With PBEsol, we obtain for Mg5InGa in P4/mmm an E_f of -0.1 eV atom⁻¹. Calculations on BaFe3(CO3)4 in R3 with r2SCAN+U yield an E_f of -1.8 eV atom⁻¹. Calculations on monoclinic Li4Mg4Ge3Se12 in Pc, monoclinic with r2SCAN yield an E_f of -1.0 eV atom⁻¹. Calculations on tetragonal Rb2Cu2TiS4 in P42/mcm, tetragonal with B3LYP yield an E_f of -1.3 eV atom⁻¹.